Computed values

YNi4ZnGa2 (R-3m) | r²SCAN | bulk modulus: 128 GPa
cupric selenide (CuSe) (F-43m) | r²SCAN | bulk modulus: 78 GPa